First-principles data

| crystal | symmetry | theory | result |
|---|---|---|---|
| Al$_{5}$PtPdCa | Imm2 | DFT-r2SCAN | optical reflectivity R at 450 nm 58 %; optical reflectivity R at 550 nm 55 %; optical reflectivity R at 633 nm 56 %; optical reflectivity R at 650 nm 57 % |
| SnCs$_{2}$Se$_{2}$S | C2/m | r2SCAN+rVV10 | Sn–Se nearest-neighbor distance 2.47 Å; Sn–S nearest-neighbor distance 2.49 Å; Cs–Se nearest-neighbor distance 3.47 Å |
| V$_{2}$Te$_{3}$ | P2$_{1}$/m | DFT-HSE06 | calculated band gap in one spin channel 0.46 eV |
| KBS$_{2}$ | R$\bar{3}$c | DFT-HSE06 | calculated band gap 3.76 eV |